GaGe3Ni2 (space group P-4m2) by DFT (r2SCAN) → density 7.46 g/cm3, E_hull (compound itself excluded from the hull) 33 meV per atom, E_coh 4.15 eV atom⁻¹, total density of states (TDOS) at EF 0.31 per eV per atom
NaRh2Sn (space group P63/mmc), nonmagnetic calculation by DFT (r2SCAN) → density 8.04 g/cm3, E_coh 3.90 eV atom⁻¹, total density of states (TDOS) at EF 0.559 per eV per atom
a-(SiO2)0.876(B2O3)0.124 by r2SCAN+rVV10 (remark: a learned potential made the glass) → density 2.144 g/cm3, tensile modulus 54.537 GPa, average cation coordination 3.766, mean bond length ⟨d⟩ 1.575 Å, formation energy E_f -2.876 eV atom⁻¹
a-In2O3–SnO2 (73.9 mol% In2O3, 26.1 mol% SnO2) by r2SCAN+rVV10 (remark: a learned potential made the glass) → density 6.937 g/cm3, tensile modulus 113.744 GPa, average cation coordination 5.804, mean bond length ⟨d⟩ 2.153 Å, formation energy E_f -1.787 eV atom⁻¹
Zr62Ni21Ta17 amorphous alloy (at.%) by DFT (r2SCAN) (remark: a learned potential made the glass) → density 8.438 g/cm3, average CN 12.398, mean bond length ⟨d⟩ 3.037 Å, formation energy E_f -0.042 eV atom⁻¹
AlO5SnY (space group Pbam) by r2SCAN+rVV10 → density 5.66 g/cm3, E_coh 6.20 eV atom⁻¹
Co3Ga3O8 (space group P4332) by DFT (r2SCAN) → density 6.05 g/cm3, E_hull (compound itself excluded from the hull) 3 meV per atom, E_coh 4.96 eV atom⁻¹
MAX-phase GaNTi2 by DFT (r2SCAN) → density 5.77 g/cm3, E_hull (compound itself excluded from the hull) 56 meV per atom, E_coh 5.52 eV atom⁻¹, total density of states (TDOS) at EF 0.42 per eV per atom [measured: density 5.75 g/cm³ (hexagonal, calculated from lattice parameters)]
Sc2SeS2 (space group C2/m) by DFT (r2SCAN) → density 3.47 g/cm3, E_hull (compound itself excluded from the hull) 5 meV per atom, E_coh 5.42 eV atom⁻¹
InO12Ru2Sr6 (space group C2/m) by DFT (r2SCAN) → density 5.70 g/cm3
GaMoTe2 (space group P1) by r2SCAN+rVV10 → density 5.76 g/cm3, E_hull (compound itself excluded from the hull) 49 meV per atom, E_coh 3.80 eV atom⁻¹, total density of states (TDOS) at EF 0.24 per eV per atom
C2Cs2F3KO6Pb3Po (space group P3m1) by DFT (r2SCAN) → density 5.72 g/cm3, E_hull (compound itself excluded from the hull) 29 meV per atom, E_coh 4.47 eV atom⁻¹
Nd2InAl (space group P4/mmm) by DFT (PBEsol) → density 6.874 g/cm3, mean distance to the closest neighbouring atom 3.200 Å, a-axis length 3.728 Å, avg. distance from Al to its 8 NNs 3.168 Å
Ag6O20Te4W3 (space group C2/c) by DFT (r2SCAN) → density 7.05 g/cm3
O5ScTi2 (space group C2/c) by DFT (r2SCAN) → density 4.12 g/cm3, E_hull (compound itself excluded from the hull) 17 meV per atom, E_coh 6.88 eV atom⁻¹, total density of states (TDOS) at EF 0.19 per eV per atom
GeLi3S2 (space group P2/m) by DFT (r2SCAN) → density 2.43 g/cm3, E_hull (compound itself excluded from the hull) 40 meV per atom, E_coh 3.58 eV atom⁻¹
SrRhO3 (space group Pnma) by DFT (PBEsol) → density 6.07 g/cm3, E_hull (compound itself excluded from the hull) 2 meV per atom, total density of states (TDOS) at EF 0.56 per eV per atom
Rb6Au2Se (space group R-3m) by r2SCAN+rVV10 → density 4.01 g/cm3, E_hull (compound itself excluded from the hull) 136 meV per atom, E_coh 2.11 eV atom⁻¹, total density of states (TDOS) at EF 0.49 per eV per atom
DyFe10Re2 (space group Immm) by DFT (r2SCAN) → density 10.45 g/cm3, E_hull (compound itself excluded from the hull) 73 meV per atom, total density of states (TDOS) at EF 0.62 per eV per atom
NiO7P2Sr (space group P21/c) by r2SCAN+U → density 3.85 g/cm3, E_hull (compound itself excluded from the hull) 3 meV per atom
Si3TaTiV (space group Imm2) by DFT (r2SCAN) → density 6.315 g/cm3, mean distance to the closest neighbouring atom 2.485 Å, a-axis length 3.579 Å, cell parameter along the b axis 5.048 Å, cell length c 10.60 Å, average Si-site bond length (6 nearest neighbors) 2.519 Å
Th2Si (space group I4/mcm) by DFT (r2SCAN) → density 9.99 g/cm3, E_hull (compound itself excluded from the hull) 15 meV per atom, E_coh 6.07 eV atom⁻¹, total density of states (TDOS) at EF 0.58 per eV per atom
a-Hf0.87Zr0.13O1.825N0.117 by r2SCAN+rVV10 (remark: a learned potential made the glass) → density 8.919 g/cm3, tensile modulus 148 GPa, average cation coordination 6.33, mean bond length ⟨d⟩ 2.112 Å, formation energy E_f -3.58 eV atom⁻¹
Al4Ba (space group I4/mmm) by DFT (r2SCAN) → density 3.44 g/cm3 [measured: density 3.54 g/cm³ (X-ray density)]
a-(ZnO)0.642(Ga2O3)0.235(SiO2)0.123 by r2SCAN+rVV10 (remark: a learned potential made the glass) → density 5.06 g/cm3
amorphous Hf73Si27 oxynitride with 48% N by r2SCAN+rVV10 (remark: a learned potential made the glass) → density 8.31 g/cm3
a-(SnO2)0.574(SiO2)0.205(MgO)0.195(Ga2O3)0.026 by r2SCAN+rVV10 (remark: a learned potential made the glass) → density 5.21 g/cm3
Ir2Nd2O7 (space group P21) by DFT (r2SCAN) → density 9.30 g/cm3, E_hull (compound itself excluded from the hull) 81 meV per atom, total density of states (TDOS) at EF 0.16 per eV per atom
AlN2Zr4 (space group P63/mmc) by revTPSS → density 6.12 g/cm3, total density of states (TDOS) at EF 0.63 per eV per atom
a-(SiO2)0.775(La2O3)0.156(BaO)0.069 by r2SCAN+rVV10 (remark: a learned potential made the glass) → density 3.904 g/cm3, tensile modulus 72.170 GPa, average cation coordination 5.120, mean bond length ⟨d⟩ 2.086 Å, formation energy E_f -3.235 eV atom⁻¹
TaNb3 (space group Fm-3m) by DFT (r2SCAN) → density 10.58 g/cm3, E_hull (compound itself excluded from the hull) 7 meV per atom, E_coh 6.81 eV atom⁻¹, total density of states (TDOS) at EF 1.38 per eV per atom
Ti5Sn3 (space group P63/mcm) by DFT (LDA) → density 6.88 g/cm3, E_hull (compound itself excluded from the hull) 2 meV per atom, total density of states (TDOS) at EF 0.71 per eV per atom